Computed values

InGaNSb (space group R3m, #160) was studied in PW91, where its volume of the unit cell (hexagonal axes) equals 275.6 Å³, its number of atoms in the cell equals 12 and its volume per atom equals 22.97 Å³.